First-principles data

Within r²SCAN with HSE06 band edges, the P self-interstitial (P_i) in orthorhombic ordered Ga0.2Al0.8P (Imm2) (at the allowed chemical potentials that minimize its formation energy) is found to have a defect formation energy at the valence band maximum (q = +3) of 2.39 eV, a defect formation energy at the valence band maximum (q = +2) of 2.43 eV, a defect formation energy at the valence band maximum (q = +1) of 2.38 eV, a defect formation energy at the valence band maximum (q = 0) of 3.65 eV and a defect formation energy at the valence band maximum (q = -1) of 4.98 eV.
Within r²SCAN with HSE06 band edges, a Ba monovacancy (V_Ba) in trigonal BaMg5As4 (P-3m1) (at the allowed chemical potentials that minimize its formation energy) is found to have a defect formation energy at the valence band maximum (q = +2) of 2.65 eV, a defect formation energy at the valence band maximum (q = 0) of 2.05 eV, a defect formation energy at the valence band maximum (q = -1) of 2.06 eV and a defect formation energy at the valence band maximum (q = -2) of 2.10 eV.
Within r²SCAN with HSE06 band edges, a H interstitial defect (H_i) in monoclinic magnesium germanium nitride (Cm) (at the allowed chemical potentials that minimize its formation energy) is found to have a defect formation energy at the valence band maximum (q = +1) of -0.43 eV and a defect formation energy at the valence band maximum (q = -1) of 4.36 eV.
Within r²SCAN with HSE06 band edges, Eu on Ca's site in Li4Ca2MgSi2N6 (C2/m) (in the growth that favours it most) is found to have a defect formation energy at the valence band maximum (q = +2) of -1.11 eV, a defect formation energy at the valence band maximum (q = +1) of -1.50 eV, a defect formation energy at the valence band maximum (q = 0) of 0.55 eV and a defect formation energy at the valence band maximum (q = -1) of 4.98 eV.
N vacancy in wurtzite AlN (P63mc) (in the growth that favours it most) was studied in r²SCAN with HSE06 band edges, where its defect formation energy at the valence band maximum (q = -3) equals 19.68 eV.
A substitutional F impurity at the Se site (F_Se) in monoclinic Cu2In2SeS3 (C2) (at the allowed chemical potentials that minimize its formation energy) was studied in r²SCAN with HSE06 band edges (remark: further charges may be stable), where its defect formation energy at the valence band maximum (q = +1) equals 0.35 eV and its defect formation energy at the valence band maximum (q = -1) equals 2.42 eV.
Within r²SCAN with HSE06 band edges, N on O's site in PbZrO3 (Pbam) (site 4f at 0 0.5 0.27, in the growth that favours it most) is found to have a defect formation energy at the valence band maximum (q = +3) of 0.44 eV, a defect formation energy at the valence band maximum (q = +2) of 1.32 eV, a defect formation energy at the valence band maximum (q = 0) of 3.76 eV and a defect formation energy at the valence band maximum (q = -1) of 4.71 eV.
Within r²SCAN with HSE06 band edges, a substitutional Al impurity at the Be site (Al_Be) in tetragonal Ag2BeSnS4 (I-4) (at the allowed chemical potentials that minimize its formation energy) (remark: further charges may be stable) is found to have a defect formation energy at the valence band maximum (q = +1) of -0.81 eV and a defect formation energy at the valence band maximum (q = -1) of 3.44 eV.
A substitutional Se impurity at the S site (Se_S) in pyrite-type CdS2 (at the allowed chemical potentials that minimize its formation energy) was studied in r²SCAN with HSE06 band edges (remark: further charges may be stable), where its defect formation energy at the valence band maximum (q = 0) equals 0.14 eV.
A substitutional Mg impurity at the In site (Mg_In) in tetragonal Ba3In2O6 (I4/mmm) (at the allowed chemical potentials that minimize its formation energy) was studied in r²SCAN with HSE06 band edges, where its defect formation energy at the valence band maximum (q = +1) equals 1.01 eV.
A substitutional La impurity at the Hg site (La_Hg) in monoclinic Cu2HgSiTeS3 (Cm) (at the allowed chemical potentials that minimize its formation energy) was studied in r²SCAN with HSE06 band edges (remark: further charges may be stable), where its defect formation energy at the valence band maximum (q = +1) equals -0.01 eV and its defect formation energy at the valence band maximum (q = -1) equals 2.20 eV.
Within r²SCAN with HSE06 band edges, W on Nb's site in sulvanite Cu3NbS4 (P-43m) (in the growth that favours it most) is found to have a defect formation energy at the valence band maximum (q = +1) of -1.02 eV, a defect formation energy at the valence band maximum (q = 0) of 0.81 eV and a defect formation energy at the valence band maximum (q = -1) of 3.33 eV.
Within r²SCAN with HSE06 band edges, a substitutional F impurity at the O site (F_O) in orthorhombic C2A (Fmmm) (Wyckoff site 8f, x = 0.25, y = 0.25, z = 0.25, optimal growth conditions for forming this defect) (remark: further charges may be stable) is found to have a defect formation energy at the valence band maximum (q = +1) of -2.73 eV, a defect formation energy at the valence band maximum (q = 0) of 2.28 eV and a defect formation energy at the valence band maximum (q = -1) of 7.12 eV.
An O monovacancy (V_O) in monoclinic SrZn2(AsO4)2 (P2_1/c) (Wyck. 4e, frac. coords 0.06 0.63 0.62, defect's lowest-energy growth limit) was studied in r²SCAN with HSE06 band edges (remark: further charges may be stable), where its defect formation energy at the valence band maximum (q = +2) equals -2.69 eV, its defect formation energy at the valence band maximum (q = +1) equals -0.50 eV and its defect formation energy at the valence band maximum (q = 0) equals 0.96 eV.
A substitutional Ge impurity at the B site (Ge_B) in hexagonal boron nitride (at the allowed chemical potentials that minimize its formation energy) was studied in r²SCAN+rVV10 with HSE06 band edges (remark: The perfect crystal gains by a distortion that a defect or a carrier set off in another calculation, so it is probably unstable at 0 K, and these numbers are for the undistorted form), where its defect formation energy at the valence band maximum (q = 0) equals 3.87 eV and its defect formation energy at the valence band maximum (q = -1) equals 6.72 eV.
Within r²SCAN with HSE06 band edges, Y on Ca's site in CaCo2O4 (Pnma) (in the growth that favours it most) (remark: further charges may be stable) is found to have a defect formation energy at the valence band maximum (q = +1) of -1.20 eV.